{"formula": "SrPb3Se4", "sg": "Pm-3m", "xc": "DFT-PBEsol", "remark": "doubtful", "ΔE_mix vs. Fm-3m SrSe and Fm-3m PbSe [meV/atom]": -0.481}